Computed values

formula	symmetry	system	functional	remark	result
Sr4RhAg	C2/c	-	PET-OMAD-S (machine-learned potential)	-	wavenumber of the lowest-lying optical phonon at the Brillouin zone centre (negative if imaginary) 29.73 cm-1
CdMnIn2Cl6	R-3	-	r2SCAN+U+rVV10	-	E_hull 31 meV/atom; ρ_calc 3.94 g/cm3
La2InO2	I4/mmm	-	r2SCAN	-	net magnetic moment μ 0.00 μB/atom
Sc4Ni2C5	Pmm2	-	r2SCAN	-	calculated band gap 0.00 eV
Mg3BN3 (magnesium boron nitride)	P6_3/mmc	-	r2SCAN+U, scaled to measurement	-	r2SCAN+U-derived photon energy of Mn(II) emission 2.24 eV
F-43m AlSb(110) with a Fd-3m Lu2Sn2O7(110) overlayer	-	-	r2SCAN+rVV10	-	work of separation (WoS) 1.16 J m⁻²; shortest film–substrate distance 1.78 Å; interface dipole barrier -0.70 eV
Ca2Pt2Zn15	R-3m	-	r2SCAN	-	principal EFG component V_zz at the Ca site -1.03 ×10²¹ V/m²; η_Q(Ca) 0.00; magnitude of e²qQ/h at the Ca site 1.01 MHz; maximum calcium nuclear quadrupole resonance (NQR) frequency 0.217 MHz
Ba4N2HBr	R-3m	-	r2SCANh+SOC	-	calculated direct band gap 1.984 eV
AgAu7CuSn2	Cm	-	PET-OMat-S (machine-learned potential)	-	Debye temperature (elastic) 130.6 K
AgSbP2S6	P-1	-	r2SCAN+rVV10	without LO-TO splitting	highest phonon wavenumber at q = 0 (without LO–TO splitting) 619 cm-1
TiSi contact to Si(110), with S segregation	-	-	r2SCAN with HSE06 band edges	this method failed its lab check	n-type Schottky barrier height 0.32 eV; p-type Schottky barrier height 0.80 eV
La3Pd3Ge	-	(010) slab, ~9 Å thick, indexed on the ordered crystal's axes, outermost La replaced by Y	r2SCAN	-	calculated band gap 0.00 eV